{"formula": "YBi2MnO6", "sg": "P1", "xc": "r2SCAN+U", "DOS effective mass md* of the conduction band [m_0]": 2.5, "conduction-band effective DOS at 300 K [per cm³]": 9.8e+19, "CB1–CB2 separation within the CBM spin channel [eV]": 1.15, "energy separation to the opposite-spin conduction band minimum [eV]": 0.88, "hole effective mass [m_0]": 2.0, "hole density-of-states effective mass [m_0]": 2.0}
{"formula": "forsterite (Mg2SiO4)", "case": "Al at the Si position (Al_{Si}), in the growth environment that most promotes this defect", "xc": "r2SCAN with HSE06 band edges", "remark": "further charges may be stable", "formation energy at the VBM for charge state 0 [eV]": 1.63, "formation energy at the VBM for charge state -1 [eV]": 3.72}